Computed values

Formula & Symmetry & Functional & Calculated energy gap [eV] & measured \\
\hline
Al₂O₃ & R3̄ & HSE06 hybrid DFT & 7.87 & Al2O3 (α, R-3c): band gap 8.7 eV (single crystal) \\